Calculated properties

## LaCu₄Ag [F4̄3m]
r2SCAN meta-GGA results
unit cell volume: 382.1 Å³
number of atoms in the cell: 24
volume per atom: 15.92 Å³